* V [Im-3m]: PET-OMAD-S (machine-learned potential) second-order elastic constant C11 214.2 GPa, second-order elastic constant C12 136.2 GPa, second-order elastic constant C44 -5.29 GPa; vs measured: C11 = 229 GPa (single crystal, 300 K), C12 = 119 GPa (bcc), C44 = 42.5 GPa (single crystal, 293 K, ultrasonic)